LiScTe2 in No. 164 by r2SCAN+rVV10 → total spin moment 0.00 μB/formula unit
Zr4TaZn5 in P4/mmm by DFT-r2SCAN → total spin moment 0.00 μB/formula unit
NaLiCu4Sn2 in P-3m1 by r2SCAN+rVV10 → total spin moment 0.00 μB/formula unit
Ni2Pd3Au in No. 65 by GAM (remark: another spin order may be lower) → total spin moment 2.28 μB/formula unit
LaTi2Al20 in No. 227 by BLYP → total spin moment 0.00 μB/formula unit
NaAlH2 in No. 63 by DFT-r2SCAN → total spin moment 0.00 μB/formula unit
As2O5 in Pnma by DFT-HSE06 → total spin moment 0.00 μB/formula unit
Zn2Ga2SbAsTe2 in No. 6 by r2SCAN+rVV10 → total spin moment 0.00 μB/formula unit
TlSr5Zn12O18 in Pm by DFT-HSE06 → total spin moment 0.00 μB/formula unit
Ca7Sb3ON in No. 63 by r2SCAN+rVV10 → total spin moment 0.00 μB/formula unit
Pb4ZnF10 in No. 42 by DFT-r2SCAN → total spin moment 0.00 μB/formula unit
Sc2AlRuO6 in No. 146 by rSCAN (remark: another spin order may be lower) → total spin moment 1.00 μB/formula unit